Computed values

Within r2SCAN + spin-orbit coupling, electrons in Bi6HfO8(PO4)2 in C2 is found to have a Seebeck coefficient at 900 K (doping 1e+18 per cm³) of -636 μV/K, a Seebeck coefficient at 900 K (doping 1e+19 per cm³) of -438 μV/K, a Seebeck coefficient at 900 K (doping 1e+20 per cm³) of -241 μV/K and a Seebeck coefficient at 900 K (doping 1e+21 per cm³) of -63 μV/K.
Within r2SCAN + spin-orbit coupling, electrons in CuC2N3 in Cmcm is found to have a Seebeck coefficient at 900 K (doping 1e+18 per cm³) of -610 μV/K, a Seebeck coefficient at 900 K (doping 1e+19 per cm³) of -412 μV/K, a Seebeck coefficient at 900 K (doping 1e+20 per cm³) of -224 μV/K and a Seebeck coefficient at 900 K (doping 1e+21 per cm³) of -86 μV/K.
Within HSE06 + spin-orbit coupling, mobile electrons in YP5 (yttrium pentaphosphide) in P2_1/m is found to have a Seebeck coefficient at 900 K (doping 1e+18 per cm³) of -360 μV/K, a Seebeck coefficient at 900 K (doping 1e+19 per cm³) of -357 μV/K and a Seebeck coefficient at 900 K (doping 1e+20 per cm³) of -176 μV/K.
Mobile electrons in Cu2HgSiS4 in I-42m was studied in r2SCAN + spin-orbit coupling (remark: The undoped crystal's own electrons and holes change the coefficient by 10 μV/K or more up to 10¹⁸ per cm³ at 900 K, and the second set's often at heavier doping and lower temperature too. Those values hang on the gap, and on giving electrons and holes the same relaxation time. r2SCAN usually makes a gap too narrow. HSE06 gives these bands a gap of 1.56 eV), where its Seebeck coefficient at 900 K (doping 1e+18 per cm³) equals -311 μV/K, its Seebeck coefficient at 900 K (doping 1e+19 per cm³) equals -275 μV/K and its Seebeck coefficient at 900 K (doping 1e+20 per cm³) equals -153 μV/K.
Within HSE06 + spin-orbit coupling, mobile electrons in HfZr2Se6 in P-3m1 is found to have a Seebeck coefficient at 900 K (doping 1e+18 per cm³) of -245 μV/K, a Seebeck coefficient at 900 K (doping 1e+19 per cm³) of -502 μV/K, a Seebeck coefficient at 900 K (doping 1e+20 per cm³) of -324 μV/K and a Seebeck coefficient at 900 K (doping 1e+21 per cm³) of -145 μV/K.
Within r2SCAN + spin-orbit coupling, mobile electrons in CaVF7 in P2_1/m (remark: The electrons are so heavy that they may hop rather than move in bands, which the calculation assumes) is found to have a Seebeck coefficient at 900 K (doping 1e+18 per cm³) of -876 μV/K, a Seebeck coefficient at 900 K (doping 1e+19 per cm³) of -678 μV/K, a Seebeck coefficient at 900 K (doping 1e+20 per cm³) of -479 μV/K and a Seebeck coefficient at 900 K (doping 1e+21 per cm³) of -279 μV/K.
Within r2SCAN + spin-orbit coupling, holes in CuGaTeSe in I2_12_12_1 (remark: The undoped crystal's own electrons and holes change the coefficient by 10 μV/K or more up to 10¹⁸ per cm³ at 600 K and up to 10¹⁹ at 900 K, and the second set's often at heavier doping and lower temperature too. Those values, of which some even have their sign reversed, hang on the gap, and on giving electrons and holes the same relaxation time. r2SCAN usually makes a gap too narrow. HSE06 gives these bands a gap of 1.09 eV) is found to have a Seebeck coefficient at 900 K (doping 1e+18 per cm³) of -79 μV/K, a Seebeck coefficient at 900 K (doping 1e+19 per cm³) of 396 μV/K, a Seebeck coefficient at 900 K (doping 1e+20 per cm³) of 272 μV/K and a Seebeck coefficient at 900 K (doping 1e+21 per cm³) of 131 μV/K.
Holes in C18H6Mg3O12 in R-3 was studied in r2SCAN + spin-orbit coupling (remark: The holes are so heavy that they may hop rather than move in bands, which the calculation assumes), where its Seebeck coefficient at 900 K (doping 1e+18 per cm³) equals 896 μV/K, its Seebeck coefficient at 900 K (doping 1e+19 per cm³) equals 698 μV/K, its Seebeck coefficient at 900 K (doping 1e+20 per cm³) equals 500 μV/K and its Seebeck coefficient at 900 K (doping 1e+21 per cm³) equals 304 μV/K.
Holes in Ag6SiO4(SeO4) in I4_1/amd was studied in r2SCAN + spin-orbit coupling (remark: The undoped crystal's own electrons and holes change the coefficient by 10 μV/K or more up to 10²⁰ per cm³ at 300 K, up to 10²⁰ at 600 K and up to 10²¹ at 900 K, and the second set's often at heavier doping and lower temperature too. Those values, of which some even have their sign reversed, hang on the gap, and on giving electrons and holes the same relaxation time. r2SCAN can close a real gap. HSE06 gives these bands a gap of 0.81 eV), where its Seebeck coefficient at 900 K (doping 1e+18 per cm³) equals -79 μV/K, its Seebeck coefficient at 900 K (doping 1e+19 per cm³) equals -75 μV/K, its Seebeck coefficient at 900 K (doping 1e+20 per cm³) equals -26 μV/K and its Seebeck coefficient at 900 K (doping 1e+21 per cm³) equals 70 μV/K.
Within r2SCAN + spin-orbit coupling, mobile electrons in IrBiAs in P2_1/c (remark: The undoped crystal's own electrons and holes change the coefficient by 10 μV/K or more up to 10¹⁹ per cm³ at 300 K, up to 10¹⁹ at 600 K and up to 10²⁰ at 900 K, and the second set's often at heavier doping and lower temperature too. Those values, of which some even have their sign reversed, hang on the gap, and on giving electrons and holes the same relaxation time. r2SCAN usually makes a gap too narrow. HSE06 gives these bands a gap of 0.35 eV) is found to have a Seebeck coefficient at 900 K (doping 1e+18 per cm³) of -2 μV/K, a Seebeck coefficient at 900 K (doping 1e+19 per cm³) of -25 μV/K, a Seebeck coefficient at 900 K (doping 1e+20 per cm³) of -154 μV/K and a Seebeck coefficient at 900 K (doping 1e+21 per cm³) of -93 μV/K.
Electrons in Ag5ScF8 in C2 was studied in HSE06 + spin-orbit coupling, where its Seebeck coefficient at 900 K (doping 1e+18 per cm³) equals -557 μV/K, its Seebeck coefficient at 900 K (doping 1e+19 per cm³) equals -360 μV/K and its Seebeck coefficient at 900 K (doping 1e+20 per cm³) equals -174 μV/K.
Holes in N-niobium pentoxide in C2/m was studied in HSE06 + spin-orbit coupling (remark: The holes are so heavy that they may hop rather than move in bands, which the calculation assumes), where its Seebeck coefficient at 900 K (doping 1e+18 per cm³) equals 787 μV/K, its Seebeck coefficient at 900 K (doping 1e+19 per cm³) equals 589 μV/K, its Seebeck coefficient at 900 K (doping 1e+20 per cm³) equals 390 μV/K and its Seebeck coefficient at 900 K (doping 1e+21 per cm³) equals 189 μV/K.
Holes in LaBS3 in Pna21 was studied in r2SCAN + spin-orbit coupling, where its Seebeck coefficient at 900 K (doping 1e+18 per cm³) equals 819 μV/K, its Seebeck coefficient at 900 K (doping 1e+19 per cm³) equals 621 μV/K, its Seebeck coefficient at 900 K (doping 1e+20 per cm³) equals 422 μV/K and its Seebeck coefficient at 900 K (doping 1e+21 per cm³) equals 223 μV/K.
Within HSE06 + spin-orbit coupling, mobile electrons in Li2CrO4 (lithium chromate) in R-3 (remark: The electrons are so heavy that they may hop rather than move in bands, which the calculation assumes) is found to have a Seebeck coefficient at 900 K (doping 1e+18 per cm³) of -886 μV/K, a Seebeck coefficient at 900 K (doping 1e+19 per cm³) of -687 μV/K, a Seebeck coefficient at 900 K (doping 1e+20 per cm³) of -489 μV/K and a Seebeck coefficient at 900 K (doping 1e+21 per cm³) of -290 μV/K.
Holes in DyMgIn in P-62m was studied in r2SCAN + spin-orbit coupling (remark: The undoped crystal's own electrons and holes change the coefficient by 10 μV/K or more up to 10²⁰ per cm³ at 300 K, up to 10²¹ at 600 K and up to 10²¹ at 900 K, and the second set's often at heavier doping and lower temperature too. Those values, of which some even have their sign reversed, hang on the overlap, and on giving electrons and holes the same relaxation time. r2SCAN can close a real gap. In the DFT code and without spin-orbit coupling, HSE06 gives these bands no gap), where its Seebeck coefficient at 900 K (doping 1e+18 per cm³) equals -28 μV/K, its Seebeck coefficient at 900 K (doping 1e+19 per cm³) equals -28 μV/K, its Seebeck coefficient at 900 K (doping 1e+20 per cm³) equals -24 μV/K and its Seebeck coefficient at 900 K (doping 1e+21 per cm³) equals 33 μV/K.
Holes in InAsS4 in I-4 was studied in r2SCAN + spin-orbit coupling, where its Seebeck coefficient at 900 K (doping 1e+18 per cm³) equals 807 μV/K, its Seebeck coefficient at 900 K (doping 1e+19 per cm³) equals 609 μV/K, its Seebeck coefficient at 900 K (doping 1e+20 per cm³) equals 412 μV/K and its Seebeck coefficient at 900 K (doping 1e+21 per cm³) equals 223 μV/K.
Within HSE06 + spin-orbit coupling, holes in PtGeSeS2 in C2/m is found to have a Seebeck coefficient at 900 K (doping 1e+18 per cm³) of 627 μV/K, a Seebeck coefficient at 900 K (doping 1e+19 per cm³) of 429 μV/K, a Seebeck coefficient at 900 K (doping 1e+20 per cm³) of 238 μV/K and a Seebeck coefficient at 900 K (doping 1e+21 per cm³) of 91 μV/K.
Within HSE06 hybrid DFT, holes in NaCl-type praseodymium bismuthide is found to have a Seebeck coefficient at 900 K (doping 1e+18 per cm³) of -10 μV/K, a Seebeck coefficient at 900 K (doping 1e+19 per cm³) of -10 μV/K, a Seebeck coefficient at 900 K (doping 1e+20 per cm³) of -7 μV/K and a Seebeck coefficient at 900 K (doping 1e+21 per cm³) of 22 μV/K.
Within HSE06 + spin-orbit coupling, mobile electrons in Rb2S3 (rubidium trisulfide) in Cmc2_1 is found to have a Seebeck coefficient at 900 K (doping 1e+18 per cm³) of -628 μV/K, a Seebeck coefficient at 900 K (doping 1e+19 per cm³) of -430 μV/K, a Seebeck coefficient at 900 K (doping 1e+20 per cm³) of -237 μV/K and a Seebeck coefficient at 900 K (doping 1e+21 per cm³) of -75 μV/K.
Holes in Na3RuH7 in P4_2/mnm was studied in HSE06 + spin-orbit coupling (remark: The holes are so heavy that they may hop rather than move in bands, which the calculation assumes), where its Seebeck coefficient at 900 K (doping 1e+18 per cm³) equals 905 μV/K, its Seebeck coefficient at 900 K (doping 1e+19 per cm³) equals 706 μV/K, its Seebeck coefficient at 900 K (doping 1e+20 per cm³) equals 508 μV/K and its Seebeck coefficient at 900 K (doping 1e+21 per cm³) equals 308 μV/K.
Within HSE06 + spin-orbit coupling, holes in Al5P3S3 in Pmm2 is found to have a Seebeck coefficient at 900 K (doping 1e+18 per cm³) of 714 μV/K, a Seebeck coefficient at 900 K (doping 1e+19 per cm³) of 515 μV/K, a Seebeck coefficient at 900 K (doping 1e+20 per cm³) of 316 μV/K and a Seebeck coefficient at 900 K (doping 1e+21 per cm³) of 116 μV/K.